{"formula": "GaIn3P3Sb", "sg": "Pmm2", "xc": "PBEsol", "unit cell volume (8 atoms) [Å³]": 207.4}
{"formula": "barium gold oxide (BaAu2O4)", "sg": "Cmmm", "xc": "HSE06", "unit cell volume (14 atoms) [Å³]": 249.1, "volume per atom [Å³]": 17.79}
{"formula": "ZnCaGeO4", "sg": "Pnma", "xc": "r²SCAN", "unit cell volume [Å³]": 361.5, "number of atoms in the cell": 28}
{"formula": "cobalt hafnium silicide (Co2HfSi2)", "sg": "I4/mmm", "xc": "BEEF-vdW", "cell volume V (10 atoms) [Å³]": 133.5}
{"formula": "Pb2CoWO6 (lead cobalt tungstate)", "sg": "C2/m", "xc": "r2SCAN+U", "volume of the conventional unit cell (Z = 2) [Å³]": 255.8}
{"formula": "cesium silver indium phosphide (Cs2AgInP2)", "sg": "Ibam", "xc": "r2SCAN+rVV10", "conventional cell volume (Z = 4) [Å³]": 738.0}
{"formula": "B2 ZnNi", "xc": "PBE", "volume of the conventional unit cell [Å³]": 24.12, "number of atoms in the cell": 2, "volume per atom [Å³]": 12.06}
{"formula": "Ni-Mg-In-Sn compound Ni4MgIn5Sn2", "sg": "P-42m", "xc": "LDA", "unit-cell volume (12 atoms) [Å³]": 222.8}
{"formula": "lead hafnium titanium oxide (Pb2HfTiO6)", "sg": "I4/m", "xc": "PBE", "volume of the conventional unit cell (20 atoms) [Å³]": 266.0, "volume per atom [Å³]": 13.30}
{"formula": "Rb2ZrF6 (rubidium hexafluorozirconate)", "sg": "P-3m1", "xc": "PBEsol", "cell volume [Å³]": 155.4, "number of formula units Z": 1}
{"formula": "NbPd3Pt4", "sg": "I4/mmm", "xc": "r²SCAN", "cell volume V (Z = 2) [Å³]": 245.3}
{"formula": "rock-salt NbC", "sg": "Fm-3m", "xc": "PET-MAD-S 1.6 (machine-learned potential)", "volume of the unit cell (Z = 4) [Å³]": 91.08}
{"formula": "Cr-Fe-Al compound CrFe5Al4", "sg": "P4/mmm", "xc": "MACE-MPA-0 (machine-learned potential)", "volume of the conventional unit cell [Å³]": 116.2, "number of atoms in the cell": 10}
{"formula": "tin ruthenium sulfide (Sn3RuS4)", "sg": "P6_3mc", "xc": "r²SCAN", "unit cell volume (16 atoms) [Å³]": 407.4}
{"formula": "scandium nitride (Sc2N)", "sg": "I4_1/amd", "xc": "PBEsol", "volume of the unit cell [Å³]": 186.3, "number of formula units Z": 4}
{"formula": "Al2Si2S5O", "sg": "Cm", "xc": "PBEsol", "unit cell volume (Z = 2) [Å³]": 347.0}
{"formula": "Sr16PdCr7W8O48", "sg": "P-1", "xc": "r2SCAN+U", "volume of the conventional unit cell (Z = 1) [Å³]": 983.2}
{"formula": "ScCo3B2", "sg": "P6/mmm", "xc": "PBEsol", "volume of the conventional unit cell (6 atoms) [Å³]": 59.52, "volume per atom [Å³]": 9.920}
{"formula": "Pt-Zn-Al compound PtZn2Al", "sg": "P6_3/mmc", "xc": "r2SCAN+SOC", "cell volume V [Å³]": 123.2, "number of atoms in the cell": 8}
{"formula": "ZnTiN2 (zinc titanium nitride)", "sg": "P2_1", "xc": "r2SCAN+rVV10", "volume of the conventional unit cell [Å³]": 190.6, "number of formula units Z": 4}
{"formula": "CdZnO2", "sg": "Cm", "xc": "MACE-MPA-0+D3(BJ) (machine-learned potential)", "conventional cell volume (16 atoms) [Å³]": 227.0, "volume per atom [Å³]": 14.19}
{"formula": "cobalt indium phosphide (Co3In3P4)", "sg": "Pmn2_1", "xc": "r2SCAN+rVV10", "unit-cell volume [Å³]": 1301, "number of atoms in the cell": 80}
{"formula": "Li2NaGa2", "sg": "I4/mmm", "xc": "PBE", "volume of the conventional unit cell (Z = 2) [Å³]": 219.6}
{"formula": "MgZrF6 (magnesium hexafluorozirconate)", "sg": "Fm-3m", "xc": "r²SCAN", "unit-cell volume (Z = 4) [Å³]": 508.2}
{"formula": "As2Te3 (arsenic telluride)", "sg": "P2_1/c", "xc": "r2SCAN+rVV10", "volume of the conventional unit cell (Z = 4) [Å³]": 617.0, "volume per atom [Å³]": 30.85}
{"formula": "silver copper vanadium oxide (AgCuV2O4)", "sg": "P-6m2", "xc": "PBEsol", "unit cell volume [Å³]": 86.76, "number of atoms in the cell": 8}
{"formula": "SrPtZn", "sg": "P-6m2", "xc": "r2SCAN+rVV10", "unit cell volume [Å³]": 69.54, "number of atoms in the cell": 3}
{"formula": "hafnium zirconium vanadium nitride (HfZr2VN4)", "sg": "C2", "xc": "r²SCAN", "remark": "doubtful", "unit cell volume (Z = 4) [Å³]": 365.4, "volume per atom [Å³]": 11.42}
{"formula": "Ti3SnS8", "sg": "P-4m2", "xc": "PBE", "volume of the conventional unit cell [Å³]": 233.8, "number of formula units Z": 1}
{"formula": "Al-Ag compound AlAg", "sg": "C2/m", "xc": "PET-MAD-S 1.6 (machine-learned potential)", "unit-cell volume (Z = 4) [Å³]": 131.4, "volume per atom [Å³]": 16.42}
{"formula": "Fe3Ru3Zr2HfSi3", "sg": "Imm2", "xc": "r²SCAN", "unit cell volume (24 atoms) [Å³]": 330.8}
{"formula": "MnGa", "sg": "Pm-3m", "xc": "HSE06", "unit cell volume [Å³]": 32.69, "number of formula units Z": 1, "volume per atom [Å³]": 16.34}